[r2SCAN] Co2Ni8Pt (space group C2/m, No. 12): convex hull distance ΔE_hull = 14 meV per atom, cohesive energy per atom = 4.79 eV/atom, N(EF) = 0.99 per eV per atom, bare Sommerfeld coefficient = 25.6 mJ/(mol K²), volumetric mass density = 10.7 g/cc, heat of formation with spin-orbit effects included = -0.029 eV/atom
[r²SCAN+rVV10] LiTl2RhBr6 (space group P-3m1): molar heat capacity at constant volume at 50 K = 131 J/(mol K), molar heat capacity at constant volume at 100 K = 191 J/(mol K), molar heat capacity at constant volume at 200 K = 230 J/(mol K), molar heat capacity at constant volume at 298 K = 240 J/(mol K), molar heat capacity at constant volume at 600 K = 247 J/(mol K), molar heat capacity at constant volume at 1000 K = 249 J/(mol K)
[r²SCAN+rVV10] Sn3TeS2 (space group Immm, No. 71): convex hull distance ΔE_hull = 107 meV per atom, cohesive energy per atom = 3.51 eV/atom, N(EF) = 0.03 per eV per atom, bare Sommerfeld coefficient = 0.42 mJ/(mol K²), volumetric mass density = 5.69 g/cc, heat of formation with spin-orbit effects included = -0.324 eV/atom
[r2SCAN] TiFeNiGa (space group F-43m, No. 216): convex hull distance ΔE_hull = 30 meV per atom, cohesive energy per atom = 4.62 eV/atom, N(EF) = 0.43 per eV per atom, bare Sommerfeld coefficient = 4.00 mJ/(mol K²), volumetric mass density = 7.71 g/cc
[r2SCAN] Yb2AlSi2 (space group P4/mbm, No. 127): molar heat capacity at constant volume at 50 K = 33.5 J/(mol K), molar heat capacity at constant volume at 100 K = 72.0 J/(mol K), molar heat capacity at constant volume at 200 K = 105.0 J/(mol K), molar heat capacity at constant volume at 298 K = 115.0 J/(mol K), molar heat capacity at constant volume at 600 K = 122.0 J/(mol K), molar heat capacity at constant volume at 1000 K = 124.0 J/(mol K)
[PBEsol+DMFT] WRu3 (space group Pm-3m): electronic specific heat coefficient Cel/T = 10.596 mJ/(mol K²)
[r2SCAN] Ti5Ge3 (space group P63/mcm, No. 193): molar heat capacity at constant volume at 50 K = 28.8 J/(mol K), molar heat capacity at constant volume at 100 K = 97.6 J/(mol K), molar heat capacity at constant volume at 200 K = 161.6 J/(mol K), molar heat capacity at constant volume at 298 K = 180.8 J/(mol K), molar heat capacity at constant volume at 600 K = 194.4 J/(mol K), molar heat capacity at constant volume at 1000 K = 197.6 J/(mol K)
[r2SCAN] NiAuSe2 (space group P21/m, No. 11): convex hull distance ΔE_hull = 23 meV per atom, cohesive energy per atom = 3.52 eV/atom, N(EF) = 0.33 per eV per atom, bare Sommerfeld coefficient = 3.16 mJ/(mol K²), volumetric mass density = 8.38 g/cc, heat of formation with spin-orbit effects included = -0.226 eV/atom
[r²SCAN+rVV10] CoThI (space group P-3m1, No. 164): convex hull distance ΔE_hull = 9 meV per atom, cohesive energy per atom = 5.00 eV/atom, N(EF) = 0.24 per eV per atom, bare Sommerfeld coefficient = 1.71 mJ/(mol K²), volumetric mass density = 8.42 g/cc, heat of formation with spin-orbit effects included = -0.734 eV/atom
[PBEsol+DMFT] HfVTi2S8 (space group P3m1), on the lattice of HfZrTi2S8: electronic specific heat coefficient Cel/T = 45.54 mJ/(mol K²)
[r2SCAN] Zr3Zn3C (space group Fd-3m): convex hull distance ΔE_hull = 0.0 meV per atom, cohesive energy per atom = 4.72 eV/atom, N(EF) = 0.70 per eV per atom, bare Sommerfeld coefficient = 11.48 mJ/(mol K²), volumetric mass density = 7.08 g/cc
[r2SCAN] SrNiCuAl5 (space group Imm2, No. 44): convex hull distance ΔE_hull = 0.0 meV per atom, cohesive energy per atom = 3.96 eV/atom, N(EF) = 0.26 per eV per atom, bare Sommerfeld coefficient = 4.96 mJ/(mol K²), volumetric mass density = 4.07 g/cc